Computed values

We ran r2SCAN+rVV10 on a-Ga₂O₃–SnO₂–In₂O₃ (30.1 mol% Ga₂O₃, 49.6 mol% SnO₂, 20.3 mol% In₂O₃) (remark: a learned potential made the glass) and found that its optical dielectric constant is 4.06 and its static dielectric constant κ is 13.6.

We ran r2SCAN+rVV10 on a-(Ta₂O₅)₀.₇₀₅(SiO₂)₀.₂₁₄(La₂O₃)₀.₀₈ (remark: a learned potential made the glass) and found that its optical dielectric constant is 3.95 and its static dielectric constant κ is 17.5.

When a-(SiO₂)₀.₆₂₁(B₂O₃)₀.₂₂₁(Al₂O₃)₀.₁₅₉ is calculated with r2SCAN+rVV10 (remark: a learned potential made the glass; the cells have voids), the optical dielectric constant is 2.20 and the static dielectric constant κ is 4.22.

When amorphous Sb2Se3 is calculated with r2SCAN+rVV10 (remark: a learned potential made the glass), the optical dielectric constant is 10.4 and the static dielectric constant κ is 28.9.

When a-Ge₃₂As₃₂Se₃₆ (at.%) is calculated with r2SCAN+rVV10 (remark: a learned potential made the glass), the optical dielectric constant is 11.3 and the static dielectric constant κ is 15.3.

We ran r2SCAN+rVV10 on a-(Ta₂O₅)₀.₆₉₅(ZrO₂)₀.₃₀₅ (remark: a learned potential made the glass) and found that its optical dielectric constant is 4.42 and its static dielectric constant κ is 19.8.

We ran r2SCAN+rVV10 on a-In₁₃Se₈₇ (at.%) (remark: a learned potential made the glass) and found that its optical dielectric constant is 8.57 and its static dielectric constant κ is 14.1.

When a-Ag₁₅Sb₃₅Se₅₀ (at.%) is calculated with r2SCAN+rVV10 (remark: a learned potential made the glass), the optical dielectric constant is 14.2 and the static dielectric constant κ is 35.5.